Simulation summary

Within SCAN, Pd2AgZn (P4/mmm) is found to have a volume of the unit cell of 59.35 Å³ and a number of atoms in the cell of 4. CaNi2PdO6 (Cmmm) was studied in r²SCAN+U, where its unit cell volume (20 atoms) equals 209.0 Å³ and its volume per atom equals 10.45 Å³. BeHg3S4 (P-43m) was studied in SOGGA, where its unit cell volume (8 atoms) equals 174.2 Å³. GaPb (P63/mmc) was studied in GGA-PBEsol, where its conventional cell volume (Z = 2) equals 103.8 Å³ and its volume per atom equals 25.94 Å³.